First-principles data

Q: What does r2SCAN give for ScPd$_{6}$Al$_{5}$ (Cmmm)?
A: The shortest Pd–Al bond length is 2.60 angstrom and the shortest Sc–Pd bond length is 2.72 angstrom.

Task: estimate the AM05 result for Ti4InN2S (P-6m2).
Answer: DOS near E$_{F}$ (about ±0.4 eV) 0.500 states/eV per atom

Task: estimate the r2SCAN+U result for Ru$_{2}$VO$_{4}$F$_{2}$ (Pmn2$_{1}$).
Answer: volume per atom 10.9 Å^3/atom

Task: estimate the MACE-MPA-0 (machine-learned potential) result for SrMg4O5 (C2/m).
Answer: incompressibility 87 GPa

Q: What does HSE06 give for BaPb$_{2}$Cl$_{6}$ (P$\bar{3}$1m)?
A: The theoretical band gap E$_{g}$ is 4.56 eV.

Task: estimate the r2SCAN+rVV10 result for Cs$_{3}$Pb$_{2}$CdBr$_{9}$ (P$\bar{3}$m1).
Answer: shortest Cd–Br bond length 2.74 angstrom, shortest Pb–Br bond length 2.93 angstrom and shortest Cs–Br bond length 4.03 angstrom

Q: What does r2SCAN+rVV10 give for Sr$_{2}$CePaAs$_{4}$ (P2/m)?
A: The net spin moment is 0.12 μ_B/atom.

Task: estimate the r2SCAN result for ZnGaAl (C2/m).
Answer: V$_{zz}$(Zn) -2.08 ×10²¹ V/m², Zn quadrupolar asymmetry parameter η$_{Q}$ 0.08, magnitude of C$_{Q}$(Zn) 6.12 MHz, highest pure quadrupole resonance frequency of zinc 1.83 MHz, V$_{zz}$(Ga) -2.57 ×10²¹ V/m² and Ga quadrupolar asymmetry parameter η$_{Q}$ 0.22

Q: What does r2SCAN give for La$_{2}$GaAlO$_{6}$ (C2/m) (at T = 300 K)?
A: The frequency at which the normalised accumulated lattice thermal conductivity for 100 nm crystallites reaches 50% is 110 cm⁻¹ and the frequency at which the normalised accumulated lattice thermal conductivity for 100 nm crystallites reaches 90% is 456 cm⁻¹.

Task: estimate the r2SCAN result for a neutral Rh vacancy in NiRh2S4 (Fd-3m) (Rh-rich).
Answer: formation energy of the unrelaxed defect 3.10 eV

Q: What does HSE06 give for Ti$_{6}$Ga$_{2}$C (P4/mmm)?
A: The min. optical phonon freq. at Γ (imag. as negative) is 141.5 cm⁻¹.

Q: What does r2SCAN+DMFT at 300 K with a fixed double counting give for τ-Zr$_{2}$Co$_{21}$B$_{6}$ (double counting: fixed, kelvin: 300)?
A: The magnetic-ion contribution to the states at the poorer edge of the DMFT gap (0 if there is no gap or a wide band sets it) is 0.00 %.